DFT results

HSE06 predicts that GaAl$_{6}$P$_{3}$As$_{4}$ in C2/m has a density of states within about 0.4 eV of the Fermi level of 0.285 states/eV per atom.
BEEF-vdW predicts that Re substituting for Co in PtCoO2 in R-3m (1 in 7) (remark: doubtful) has a density of states within about 0.4 eV of the Fermi level of 0.409 states/eV per atom, a spin polarisation near the Fermi level of -14.37 % and a net spin moment of the cell of 2.338 μB.
rVV10 predicts that a silver-for-tin substitution in α-SnO (1 in every 16 substituted) has a density of states within about 0.4 eV of the Fermi level of 0.111 states/eV per atom.
r2SCAN+D3(BJ) gives Ta2Hf2S5Se3 in P3m1 a density of states within about 0.4 eV of the Fermi level of 0.330 states/eV per atom.
r2SCAN predicts that NbTe$_{2}$ in P6$_{3}$/mmc has a density of states within about 0.4 eV of the Fermi level of 0.633 states/eV per atom.
r2SCAN gives Ta$_{2}$TiMo$_{5}$ in Fmmm a density of states within about 0.4 eV of the Fermi level of 0.754 states/eV per atom.
r2SCAN-L predicts that PdAu in Fd$\bar{3}$m (SL with (m, n) = (2, 2)) has a density of states within about 0.4 eV of the Fermi level of 0.696 states/eV per atom.
r2SCAN+rVV10 predicts that a neutral tungsten-on-nickel antisite defect in WMoRuNi in Pmmm (32-atom simulation cell) has a density of states within about 0.4 eV of the Fermi level of 0.668 states/eV per atom.
r2SCAN predicts that a zinc-for-silicon substitution in Sc$_{3}$SiTe$_{2}$ in C2/m (1 in every 6 substituted) has a density of states within about 0.4 eV of the Fermi level of 0.420 states/eV per atom.
PBEsol predicts that Re13Fe3 in Amm2 (on the lattice of Mn13Fe3) (remark: doubtful) has a density of states within about 0.4 eV of the Fermi level of 0.739 states/eV per atom.
PBEsol gives a nickel-for-platinum substitution (10-fold site) in CaPt$_{4}$Ga$_{6}$ in P$\bar{6}$m2 (1 in every 12 substituted) a density of states within about 0.4 eV of the Fermi level of 0.371 states/eV per atom.
LDA gives a neutral Cu-on-Pt antisite (4-fold site) in Ba2Pt3CuGe4 in P-4m2 (30-atom cell) a density of states within about 0.4 eV of the Fermi level of 0.510 states/eV per atom.
TPSS gives ordered Ga$_{0.625}$Al$_{0.375}$Bi in Amm2 a density of states within about 0.4 eV of the Fermi level of 0.086 states/eV per atom.
vdW-DF3-opt1 predicts that Nb2SSeTe2 in P3m1 (P3m1 order with 4% unlike pairs) has a density of states within about 0.4 eV of the Fermi level of 0.809 states/eV per atom.
r2SCAN-L gives an arsenic-for-cobalt substitution in C15 NbCo$_{2}$ in Fd$\bar{3}$m (1 in every 16 substituted) a density of states within about 0.4 eV of the Fermi level of 1.426 states/eV per atom.
vdW-DF-C09 gives a neutral vacant iron site in Y$_{3}$Fe$_{2}$B$_{2}$N$_{3}$ in I4/mmm (50-atom simulation cell) a density of states within about 0.4 eV of the Fermi level of 0.324 states/eV per atom, a spin polarisation near the Fermi level of -10.87 %, a net spin moment of the cell of 11.14 μB and a largest spin moment on one atom of 1.540 μB.